First-principles data

strontium chromium uranium oxide (SrCr₂UO₆) (Pmn2₁); r2SCAN meta-GGA; cell volume (20 atoms): 230.2 Å³
Y2AsO4(N3) (P-1); r2SCAN+rVV10; cell volume (Z = 2): 289.6 Å³; volume per atom: 14.48 Å³
strontium rhodium phosphide (SrRhP) (P6̄m2); rMS-RPBEl; cell volume (Z = 1): 65.78 Å³
antiperovskite Mn₃AgN; DFT (PBE); cell volume: 64.26 Å³; number of atoms in the cell: 5
SnGeSiO6 (P312); MACE-MPA-0 (machine-learned potential); cell volume (9 atoms): 89.53 Å³
ordered CdS₀.₈Se₀.₂ (R3m); DFT (PBE); cell volume (hexagonal axes): 802.0 Å³; number of atoms in the cell: 30; volume per atom: 26.73 Å³
strontium calcium hafnium oxide (SrCaHf₂O₆) (P4/mmm); DFT (PBEsol); cell volume: 135.7 Å³; number of formula units Z: 1; volume per atom: 13.57 Å³
Ba4GaAl5MoO16 (I-4m2); DFT (PBEsol); cell volume (Z = 2): 911.5 Å³; volume per atom: 16.88 Å³
Na₂AlBS₄ (C2); r2SCAN meta-GGA; cell volume (Z = 2): 311.0 Å³
bismuth iridium oxide (Bi₈IrO₁₅) (P1); r2SCAN meta-GGA; cell volume (Z = 1): 385.7 Å³
ordered Sn₀.₂₅Si₀.₂₅Ge₀.₅ (P4̄m2); GFN1-xTB (tight binding); cell volume: 101.0 Å³; number of atoms in the cell: 4
zirconium tungsten ruthenium boride (Zr₂WRu₅B₂) (P4/mbm); r2SCAN meta-GGA; cell volume: 272.4 Å³; number of atoms in the cell: 20
vanadium titanium silicide (VTiSi) (F4̄3m); DFT (PBEsol); cell volume: 209.3 Å³; number of atoms in the cell: 12
cobalt nickel silicide (CoNi₃Si₈) (Pmmm); PET-OMat-S (machine-learned potential); cell volume: 157.2 Å³; number of formula units Z: 1
ZnGa₂S₂Te₂ (P1); PBEsol+U; cell volume: 174.0 Å³; number of atoms in the cell: 7; volume per atom: 24.85 Å³
palladium aluminum telluride (Pd₆AlTe) (P4/mmm); r2SCAN meta-GGA; cell volume: 124.9 Å³; number of atoms in the cell: 8; volume per atom: 15.61 Å³
CuRh3Al4 (Pmmm); TPSS; cell volume: 106.5 Å³; number of atoms in the cell: 8; volume per atom: 13.32 Å³
Zn₄B₆O₁₃ (I4̄3m); r2SCAN meta-GGA; cell volume: 415.4 Å³; number of formula units Z: 2
Fe5In2Si (I4/mmm); r2SCAN meta-GGA; cell volume (Z = 2): 224.0 Å³
intermetallic Ti₄AgIn₅ (P4/mmm); r2SCAN meta-GGA; cell volume: 192.4 Å³; number of formula units Z: 1; volume per atom: 19.24 Å³
calcium strontium niobium oxide (CaSrNb₂O₆) (Pmm2); DFT (PBE); cell volume: 133.2 Å³; number of formula units Z: 1
VPt3 (Pmmn); DFT (PBEsol); cell volume: 115.1 Å³; number of formula units Z: 2
Zn₇S₃Te₃Se (Cm); MACE-MPA-0 (machine-learned potential); cell volume: 688.3 Å³; number of formula units Z: 2
thallium bismuth antimonide (Tl₄Bi₃Sb) (I4/mmm); DFT-LDA; cell volume (Z = 2): 455.4 Å³